Simulation summary

r2SCAN run on Cd₅STe₄ in I4̄, #82 finished: E_form = -0.61 eV/atom
r2SCAN run on Cs₂PdF₄ in P4/mmm, #123 finished: E_form = -2.38 eV/atom